At the r2SCAN level, Ir2SnSb in Pmc21 shows a volume-normalised absorption cross-section of a small spherical particle in water over 400–700 nm of 13 μm²/μm³ and a volume-normalised absorption cross-section of a small spherical particle in water over 700–1350 nm of 3.9 μm²/μm³.
At the r2SCAN level, ScIrPdGa intermetallic in I$\bar{4}$m2 shows a volume-normalised absorption cross-section of a small spherical particle in water over 400–700 nm of 17 μm²/μm³ and a volume-normalised absorption cross-section of a small spherical particle in water over 700–1350 nm of 4.2 μm²/μm³.
According to r2SCAN, SrIrCuGa intermetallic in R3m has a volume-normalised absorption cross-section of a small spherical particle in water over 400–700 nm of 21 μm²/μm³ and a volume-normalised absorption cross-section of a small spherical particle in water over 700–1350 nm of 5.4 μm²/μm³.
At the r2SCAN level, CaRh6SiSb3 in P-6m2 shows a volume-normalised absorption cross-section of a small spherical particle in water over 400–700 nm of 14 μm²/μm³ and a volume-normalised absorption cross-section of a small spherical particle in water over 700–1350 nm of 4.7 μm²/μm³.